Computed values

We ran the study of doping limits (r2SCAN, against HSE06's band edges) on Ca5Ge2As6 [Pbam] and found that its n-type Fermi-level limit below EC is -0.58 eV and its p-type Fermi level limit above Ev is -0.51 eV.
When AcLaTl2S4 [P2/m] is calculated with LAK, the hole eff. mass (directional harmonic avg.) is 0.464 m_0.
When the (11-20) surface of Hf2Ru5Ga2 [P3m1] is calculated with DFT-r2SCAN (remark: on (11−20), next to Ga, Hf and Ru), the r2SCAN energy of N2 fragments coadsorbed on neighboring sites is -1.54 eV.
We ran DFT-HSE06 on ZnSiO3 ilmenite and found that its calculated smallest direct gap is 6.139 eV and its hole eff. mass (directional harmonic avg.) is 1.896 m_0.
We ran DFT (LDA) on the (100) surface of Pu2Pd2In [P4/mbm] (film 7.4 angstroms in thickness) (remark: not the ground state) and found that its electron work function is 3.35 eV.
When MgIn [P4/mmm] is calculated with DFT-r2SCAN (remark: without LO-TO splitting), the highest optical phonon frequency at Γ is 203 cm-1.
When KV3O6(SeO3)2 [P63] is calculated with r2SCAN shifted to the HSE06 gap, the direct absorption onset at α = 1 μm⁻¹ is 4.21 eV, the calculated E_onset − Eg is 0.12 eV, the direct absorption onset at α = 10 μm⁻¹ is 4.50 eV, the α at 589 nm (direct transitions only) is 0.00 per μm and the photovoltaic efficiency limit of a 0.5 μm film from direct optical transitions is 0.0 %.
We ran DFT-r2SCAN on Nb2Cr3Fe [R-3m] and found that its d ln M/d ln V is 2.06 and its modulus of hydrostatic compression is 215 GPa.
We ran rVV10 on C4H6Cl10Si4 [P-1] and found that its calculated bandgap energy is 4.78 eV.
We ran DFT-r2SCAN on Fe5Ir3 [Cmmm] and found that its calculated electronic band gap Eg with SOC included is 0.00 eV.
We ran r2SCAN+rVV10 shifted to the HSE06 gap on CsKTe5 [Cm] and found that its calculated E_onset − Eg is 0.37 eV, its direct absorption onset at α = 10 μm⁻¹ is 1.33 eV and its photovoltaic efficiency limit of a 0.5 μm film from direct optical transitions is 20.5 %.
We ran r2SCAN+SOC on InGeTe3 [P-31m] and found that its spin splitting of the valence band is 0.00 meV, its linear-in-k valence-band spin-splitting parameter is 0.00 eV Å, its spin splitting ΔCB is 0.00 meV and its spin-splitting strength α in the conduction band is 0.00 eV Å.